[r²SCAN+SOC] Au2 Ga1 La1 Zn1 [I-4m2]: unit-cell volume (Z = 2) = 208.6 Å³
[r2SCAN] scheelite LuVO4: unit-cell volume (Z = 4) = 273.3 Å³
[HSE06] Fe1 In2 Mn1 [P4/mmm] (remark: doubtful: it relaxed to a cell whose proportions differ from the given one's by over 8%): unit cell volume = 74.39 Å³, number of formula units Z = 1, volume per atom = 18.60 Å³
[PBEsol] C2 Mo1 Ta1 [P6_3/mmc]: volume of the unit cell = 86.27 Å³, number of atoms in the cell = 8, volume per atom = 10.78 Å³